DFT results

* PdGaO2 (R-3m): r²SCAN ρλ figure of merit along the worst transport axis 315 ×10⁻¹⁶ Ω m²
* orthorhombic Fe11MoY (Imm2): r²SCAN ρλ figure of merit along the worst transport axis 23.0 ×10⁻¹⁶ Ω m², charge-current spin polarization P_j 21 %
* rhombohedral RhMg16La2 (R3m): r²SCAN ρλ figure of merit along the worst transport axis 33.0 ×10⁻¹⁶ Ω m²
* Sc3NiAl3Sn2 (P-62m): r²SCAN ρλ figure of merit along the worst transport axis 28.1 ×10⁻¹⁶ Ω m²
* orthorhombic Au3Pt5 (Cmmm): r²SCAN ρλ figure of merit along the worst transport axis 8.73 ×10⁻¹⁶ Ω m²
* monoclinic AlInPd3 (P21/m): r²SCAN ρλ figure of merit along the worst transport axis 18.6 ×10⁻¹⁶ Ω m²
* orthorhombic PdTi3N (Cmcm): r²SCAN ρλ figure of merit along the worst transport axis 17.8 ×10⁻¹⁶ Ω m²
* monoclinic FeLaC (C2/m): r²SCAN ρλ figure of merit along the worst transport axis 58.5 ×10⁻¹⁶ Ω m²